When palladium ditelluride (Pa-3) is calculated with PBE, the volume of the conventional unit cell (Z = 4) is 299.0 Å³ and the volume per atom is 24.91 Å³.
We ran r²SCAN-L on Ca2HgSi (Fm-3m) and found that its volume of the conventional unit cell is 398.3 Å³, its number of formula units Z is 4 and its volume per atom is 24.90 Å³.
We ran HSE06 on V4O7 (P-1) and found that its volume of the conventional unit cell is 221.3 Å³ and its number of formula units Z is 2.
We ran GAM on Ir2ZnAl (P4/mmm) and found that its volume of the conventional unit cell is 54.95 Å³ and its number of formula units Z is 1.
We ran r²SCAN on FeIr5 (Cmmm) and found that its volume of the conventional unit cell (12 atoms) is 167.4 Å³.
We ran r²SCAN on Sc2Ta3C4 (C2/m) and found that its volume of the conventional unit cell (Z = 2) is 230.1 Å³.
We ran r²SCAN+U+rVV10 on TlSrMnCl6 (P-3) and found that its volume of the conventional unit cell is 504.7 Å³ and its number of formula units Z is 2.
When L12 ThRh3 is calculated with rev-vdW-DF2, the volume of the conventional unit cell (4 atoms) is 69.24 Å³.
When gallium fluoride (Cmcm) is calculated with r²SCAN, the volume of the conventional unit cell (48 atoms) is 646.6 Å³.
When RuAl5 (Pmmm) is calculated with r²SCAN+SOC, the volume of the conventional unit cell is 89.30 Å³ and the number of formula units Z is 1.
When TaRh (P4/mmm) is calculated with PET-OMat-S (machine-learned potential), the volume of the conventional unit cell (Z = 1) is 31.86 Å³ and the volume per atom is 15.93 Å³.
We ran PBEsol0 on ordered MgAu2Se0.5S3.5 (P1) and found that its volume of the conventional unit cell (14 atoms) is 266.5 Å³ and its volume per atom is 19.03 Å³.
We ran PBEsol on PbCd5Se2S3Te (Cm) and found that its volume of the conventional unit cell (24 atoms) is 691.9 Å³.
When HfZrRuZn (I4/mmm) is calculated with r²SCAN, the volume of the conventional unit cell (16 atoms) is 281.5 Å³ and the volume per atom is 17.59 Å³.
We ran r²SCAN on monoclinic erbium pentaphosphate and found that its volume of the conventional unit cell is 2030 Å³ and its number of formula units Z is 8.
When Y4Cd3In (R-3m) is calculated with r²SCAN, the volume of the conventional unit cell (hexagonal axes, Z = 3) is 628.3 Å³.
When W5Ge (P4/nmm) is calculated with r²SCAN, the volume of the conventional unit cell is 187.6 Å³ and the number of formula units Z is 2.
When CsLaO2 (P63/mmc) is calculated with r²SCAN+rVV10, the volume of the conventional unit cell is 166.6 Å³, the number of atoms in the cell is 8 and the volume per atom is 20.83 Å³.
We ran HSE06 on ZnSnCl6 (R-3) and found that its volume of the conventional unit cell (hexagonal axes) is 566.3 Å³, its number of formula units Z is 3 and its volume per atom is 23.59 Å³.
We ran r²SCAN on TaMn4Ni (P4/mmm) and found that its volume of the conventional unit cell is 85.50 Å³ and its number of atoms in the cell is 6.
When Sr2CdAl7 (P-4m2) is calculated with PBEsol, the volume of the conventional unit cell (10 atoms) is 220.8 Å³ and the volume per atom is 22.08 Å³.
We ran r²SCAN on cerium fluorosulfide (P4/nmm) and found that its volume of the conventional unit cell (Z = 2) is 111.0 Å³ and its volume per atom is 18.50 Å³.
We ran SevenNet-l3i5 (machine-learned potential) on Zr4HfO10 (Immm) and found that its volume of the conventional unit cell is 338.6 Å³, its number of formula units Z is 2 and its volume per atom is 11.29 Å³.
We ran HSE06 on Sc2Ti2CrAl3 (I-4m2) and found that its volume of the conventional unit cell is 268.4 Å³ and its number of atoms in the cell is 16.
We ran r²SCAN on ZrNi9In2 (R-3m) and found that its volume of the conventional unit cell (hexagonal axes) is 466.2 Å³ and its number of atoms in the cell is 36.
We ran r²SCAN on Mg2IrRhZn4 (Amm2) and found that its volume of the conventional unit cell is 258.9 Å³ and its number of atoms in the cell is 16.
We ran MS1 on Co2SbAsS2 (P21) and found that its volume of the conventional unit cell is 185.7 Å³ and its number of formula units Z is 2.
When Zr2AlO (P63/mmc) is calculated with HISS, the volume of the conventional unit cell is 126.2 Å³ and the number of atoms in the cell is 8.
We ran r²SCAN on ZrNiAuAl (P-6m2) and found that its volume of the conventional unit cell (8 atoms) is 131.5 Å³ and its volume per atom is 16.43 Å³.
When B1 barium oxide is calculated with vdW-DF2, the volume of the conventional unit cell is 184.4 Å³ and the number of atoms in the cell is 8.
When MgCuAl (Imma) is calculated with r²SCAN+D3(BJ)-ATM, the volume of the conventional unit cell (12 atoms) is 184.1 Å³.
We ran GFN1-xTB (tight binding) on Hf2TaNb5S12 (P1) and found that its volume of the conventional unit cell is 410.7 Å³, its number of formula units Z is 1 and its volume per atom is 20.54 Å³.